Computed values

1. Y2Nb2GeSi in P4mm: r²SCAN C_abs/V of a small sphere in water (400–700 nm) 12 μm²/μm³, C_abs/V of a small sphere in water (700–1350 nm) 4.9 μm²/μm³
2. Heusler InCu2Y: r²SCAN C_abs/V of a small sphere in water (400–700 nm) 17 μm²/μm³, C_abs/V of a small sphere in water (700–1350 nm) 6.8 μm²/μm³
3. Zr-Pd-Zn compound ZrPd8Zn2 in C2/m: r²SCAN C_abs/V of a small sphere in water (400–700 nm) 13 μm²/μm³, C_abs/V of a small sphere in water (700–1350 nm) 4.4 μm²/μm³
4. Ni-Au-Zn compound Ni2AuZn4 in I4/mmm: r²SCAN C_abs/V of a small sphere in water (400–700 nm) 18 μm²/μm³, C_abs/V of a small sphere in water (700–1350 nm) 4.0 μm²/μm³
5. silver palladium telluride AgPdTe4 in P2/m: r2SCAN+rVV10 C_abs/V of a small sphere in water (400–700 nm) 14 μm²/μm³, C_abs/V of a small sphere in water (700–1350 nm) 3.0 μm²/μm³
6. Sr-Rh-Ga-Sn compound Sr2Rh4GaSn3 in P-4m2: r²SCAN C_abs/V of a small sphere in water (400–700 nm) 26 μm²/μm³, C_abs/V of a small sphere in water (700–1350 nm) 5.6 μm²/μm³
7. iridium silver boride Ir4Ag2B3 in Amm2: r²SCAN C_abs/V of a small sphere in water (400–700 nm) 14 μm²/μm³, C_abs/V of a small sphere in water (700–1350 nm) 7.1 μm²/μm³
8. Sr-Pt-Sn compound Sr2PtSn6 in P-3m1: r²SCAN C_abs/V of a small sphere in water (400–700 nm) 13 μm²/μm³, C_abs/V of a small sphere in water (700–1350 nm) 4.5 μm²/μm³
9. Sc2TiNi2 in P4/mbm: r²SCAN C_abs/V of a small sphere in water (400–700 nm) 14 μm²/μm³, C_abs/V of a small sphere in water (700–1350 nm) 5.3 μm²/μm³
10. scandium platinum copper silicide Sc2Pt3CuSi4 in P-4m2: r²SCAN C_abs/V of a small sphere in water (400–700 nm) 17 μm²/μm³, C_abs/V of a small sphere in water (700–1350 nm) 7.4 μm²/μm³
11. V-Ga compound VGa in P4/mmm: r²SCAN C_abs/V of a small sphere in water (400–700 nm) 10 μm²/μm³, C_abs/V of a small sphere in water (700–1350 nm) 5.5 μm²/μm³
12. hafnium molybdenum nitride HfMoN2 in Pnma: r²SCAN C_abs/V of a small sphere in water (400–700 nm) 8.8 μm²/μm³, C_abs/V of a small sphere in water (700–1350 nm) 5.8 μm²/μm³